{"formula": "AgZn₃", "sg": "P-6m2", "case": "wavelength: 633, thickness: 10", "xc": "r2SCAN, from the optical spectrum", "free-carrier plasma frequency ωp [eV]": 8.24}
{"formula": "LaNi₂Si", "sg": "R-3m", "xc": "r2SCAN, from the optical spectrum", "free-carrier plasma frequency ωp [eV]": 4.97}
{"formula": "Ba₂Ni₂Ir", "sg": "R-3m", "xc": "r2SCAN+rVV10, from the optical spectrum", "free-carrier plasma frequency ωp [eV]": 3.04}
{"formula": "Heusler Pd₂MnAl", "xc": "r2SCAN, from the optical spectrum", "free-carrier plasma frequency ωp [eV]": 7.38}
{"formula": "Zr₂TaTe₆", "sg": "C2/m", "xc": "r2SCAN, from the optical spectrum", "free-carrier plasma frequency ωp [eV]": 2.82}
{"formula": "TlCdO2", "sg": "P4/mmm", "xc": "r2SCAN, from the optical spectrum", "free-carrier plasma frequency ωp [eV]": 4.41}
{"formula": "Mn₃CoB₄", "sg": "Pm", "xc": "r2SCAN, from the optical spectrum", "free-carrier plasma frequency ωp [eV]": 2.95}
{"formula": "BaCa8Pd", "sg": "P-31m", "xc": "r2SCAN, from the optical spectrum", "free-carrier plasma frequency ωp [eV]": 2.46}
{"formula": "MgHf₂S₄", "sg": "Fd-3m", "xc": "r2SCAN, from the optical spectrum", "free-carrier plasma frequency ωp [eV]": 3.39}
{"formula": "Sc3GeS2", "sg": "Immm", "xc": "r2SCAN+rVV10, from the optical spectrum", "free-carrier plasma frequency ωp [eV]": 4.18}